When 2H-stannic sulfide (space group P3̄m1) is calculated with PET-MAD-S 1.6+D3(BJ) (machine-learned potential), the cell volume V (Z = 1) is 68.67 Å³.
When Ba5BeB2N6 (space group P4/mmm) is calculated with r2SCAN+rVV10, the cell volume V is 546.3 Å³ and the number of atoms in the cell is 28.
We ran PBEsol on La₂CuGaSb (space group P4/mmm) and found that its cell volume V is 134.5 Å³ and its number of formula units Z is 1.
When LaNa₂BiS₄ (space group P2/m) is calculated with MACE-MPA-0 (machine-learned potential), the cell volume V is 202.7 Å³ and the number of formula units Z is 1.
When PbGeSSe (space group Pmm2) is calculated with PET-OMat-S (machine-learned potential), the cell volume V (4 atoms) is 107.0 Å³.
When C₁₄H₁₀O₂N₂Cl₂ (space group P1̄) is calculated with r2SCAN+rVV10, the cell volume V (Z = 1) is 309.6 Å³.
When HoCCl6 (space group P-1) is calculated with r2SCAN+rVV10, the cell volume V is 1558 Å³ and the number of atoms in the cell is 64.
When Zn₇S₂Se₂Te₃ (space group C2/m) is calculated with PET-OMat-S (machine-learned potential), the cell volume V is 589.9 Å³ and the number of formula units Z is 2.
We ran r2SCAN on Ti₂Ta₃Nb₃C₄ (space group P3m1) and found that its cell volume V (12 atoms) is 164.9 Å³.
When stannic selenide (SnSe₂) (space group P6₃/mmc) is calculated with PBE+D3(BJ), the cell volume V is 146.6 Å³ and the number of atoms in the cell is 6.
We ran vdW-DF-C09 on Pd₃Ir₂PtGe₃ (space group Pm) and found that its cell volume V is 136.0 Å³ and its number of atoms in the cell is 9.
We ran PBEsol on Cd₂STe (space group P3m1) and found that its cell volume V is 116.8 Å³ and its number of formula units Z is 1.
When Sr₃La₄Te₈ (space group C2/m) is calculated with r2SCAN+rVV10, the cell volume V (Z = 2) is 1111 Å³.
We ran rMS-RPBEl on CdSn₄Se₅ (space group I4/m) (remark: doubtful: the cells may differ in a second way, such as a distortion that only some of them made, so their differences needn't come from the stated change) and found that its cell volume V is 536.8 Å³ and its number of formula units Z is 2.
We ran HISS on Ni₃AgSn₂Sb (space group Cm) and found that its cell volume V is 237.9 Å³, its number of atoms in the cell is 14 and its volume per atom is 16.99 Å³.
When Zn5Ga16Si3As24 (space group P2) is calculated with r2SCAN, the cell volume V (48 atoms) is 1073 Å³.
We ran r2SCAN+rVV10 on CdSnSe₂ (space group P4mm) and found that its cell volume V (4 atoms) is 109.2 Å³ and its volume per atom is 27.30 Å³.
We ran r2SCAN+rVV10 on clinopyroxene NaScGe₂O₆ and found that its cell volume V is 490.4 Å³, its number of formula units Z is 4 and its volume per atom is 12.26 Å³.
We ran r2SCAN on WCoIr2 (space group Cmcm) and found that its cell volume V is 218.9 Å³ and its number of atoms in the cell is 16.
When Ru₇Ge₄ (space group Imm2) is calculated with MACE-MPA-0 (machine-learned potential), the cell volume V (Z = 2) is 319.3 Å³.
We ran HSE06 on Co₃RhFe₂Ga₂ (space group Fmmm) and found that its cell volume V (Z = 4) is 404.1 Å³.
We ran PBEsol on Ga3Al5Sb8 (space group R3m) and found that its cell volume V (hexagonal axes) is 1389 Å³ and its number of formula units Z is 3.
When Hf2CBi (space group P63/mmc) is calculated with r2SCAN, the cell volume V is 145.1 Å³ and the number of atoms in the cell is 8.
When Ba₂Ag₂SeSF₂ (space group P4mm) is calculated with r2SCAN, the cell volume V is 174.4 Å³ and the number of atoms in the cell is 8.
We ran MACE-MPA-0 (machine-learned potential) on HfWCN (space group P3m1) and found that its cell volume V (Z = 1) is 44.75 Å³ and its volume per atom is 11.19 Å³.
When KPdP (space group P21/c) is calculated with r2SCAN+rVV10, the cell volume V (Z = 4) is 283.9 Å³ and the volume per atom is 23.66 Å³.
When BaReO₃ (space group Pm3̄m) is calculated with MACE-MPA-0 (machine-learned potential), the cell volume V is 67.42 Å³ and the number of atoms in the cell is 5.
When NiAs-type SnCu (space group P6₃/mmc) is calculated with BEEF-vdW, the cell volume V (4 atoms) is 79.83 Å³.
When TiTaMo₄ (space group Cmmm) is calculated with r2SCAN, the cell volume V is 192.7 Å³ and the number of formula units Z is 2.
When BaPbGaF₇ (space group C2/m) is calculated with r2SCAN, the cell volume V is 643.2 Å³, the number of formula units Z is 4 and the volume per atom is 16.08 Å³.
When Ag₂CuPS₄ (space group I4̄) is calculated with r2SCAN+D3(BJ), the cell volume V (16 atoms) is 312.5 Å³.
When TaZn3 (space group Pm-3m) is calculated with r2SCAN, the cell volume V is 58.72 Å³, the number of formula units Z is 1 and the volume per atom is 14.68 Å³.